[r2SCAN+U] rubidium sodium neptunium chloride Rb2NaNpCl6 (#14): average volume per atom = 31.1 Å3/atom
[DFT (PBEsol)] Fe5GaIn2 (P4/mmm): average volume per atom = 13.6 Å3/atom
[HSE06 hybrid DFT] Hf3As4 (I-43d): average volume per atom = 19.0 Å3/atom
[r2SCAN meta-GGA] intermetallic Ti3RuAg4 (#123): average volume per atom = 16.3 Å3/atom
[r2SCAN meta-GGA] strontium beryllium oxide Sr2BeO3 (#64): average volume per atom = 13.3 Å3/atom
[r2SCAN+U] V3(PO4)2 (#36): average volume per atom = 11.7 Å3/atom
[DFT (PBEsol)] V2Al5Fe (P-4m2) (remark: not the ground state): average volume per atom = 13.9 Å3/atom
[r2SCAN meta-GGA] intermetallic Y5PdGa2 (#55): average volume per atom = 25.7 Å3/atom
[r2SCAN meta-GGA] intermetallic Y3Cu2In3 (#189): average volume per atom = 22.9 Å3/atom
[r2SCAN meta-GGA] tantalum tungsten zirconium carbide TaWZr2C4 (#25): average volume per atom = 12.2 Å3/atom
[r2SCAN meta-GGA] NbWSiC3 (P3m1), +0.8% biaxial strain in the (10-10) plane: average volume per atom = 12.5 Å3/atom
[MACE-MPA-0 (machine-learned potential)] SrHOI (#186): average volume per atom = 23.4 Å3/atom
[DFT (PBEsol)] thallium zirconium fluoride Tl2ZrF6 (#164), +3% biaxial strain parallel to (0001): average volume per atom = 17.8 Å3/atom
[r2SCAN meta-GGA] Hg2Zn3Se5 (Imm2): average volume per atom = 25.2 Å3/atom
[r2SCAN meta-GGA] LaCu9Sn4 (I4/mcm): average volume per atom = 16.3 Å3/atom
[MACE-MPA-0 (machine-learned potential)] ZrRu2Si3 (I4/mmm): average volume per atom = 16.3 Å3/atom